Simulation summary

silver zinc phosphate (P21/c) (300 K) was studied in r2SCAN meta-GGA, where its lattice thermal conductivity along [001] equals 0.87 W m-1 K-1.